First-principles data

According to DFT (PBEsol), monoclinic Al4BInP6 [Cm, #8] has a cell volume (Z = 2) of 471.1 Å³ and a volume per atom of 19.63 Å³.
At the DFT (r2SCAN) level, LuMnPO [P4/nmm] shows a cell volume (8 atoms) of 123.7 Å³.
According to hybrid DFT (HSE06), trigonal AuPdSb2 [P-3m1, #164] has a cell volume (Z = 1) of 88.32 Å³ and a volume per atom of 22.08 Å³.
According to hybrid DFT (HSE06), CaLaZn4 [Imm2] has a cell volume of 269.7 Å³ and a number of formula units Z of 2.
At the DFT (PBEsol) level, tetragonal CaTiO3 (calcium titanium trioxide) [P4mm, #99] shows a cell volume of 58.36 Å³ and a number of atoms in the cell of 5.
At the DFT (PBE) level, tetragonal GeO8Zr3 [I-42m, #121] shows a cell volume (Z = 2) of 269.8 Å³.
According to DFT (PBEsol), tetragonal Hf2O12Pb4SnTi [I4mm, #107] has a cell volume of 542.6 Å³ and a number of atoms in the cell of 40.
According to DFT (PBE), trigonal Hg5PbSeTe5 [P3m1, #156] has a cell volume (12 atoms) of 451.0 Å³.
According to rev-vdW-DF2, trigonal Se8Sn3V [P-3m1, #164] has a cell volume (12 atoms) of 296.1 Å³ and a volume per atom of 24.68 Å³.
At the DFT (r2SCAN) level, hexagonal CGe3Ti5 [P63/mcm, #193] shows a cell volume (18 atoms) of 259.2 Å³.
According to PET-OMat-S (machine-learned potential), tetragonal Fe6GeTl [P4/mmm, #123] has a cell volume (8 atoms) of 104.9 Å³ and a volume per atom of 13.11 Å³.
At the LAK level, orthorhombic BiPSe4 [Cmcm, #63] shows a cell volume of 787.4 Å³, a number of formula units Z of 4 and a volume per atom of 32.81 Å³.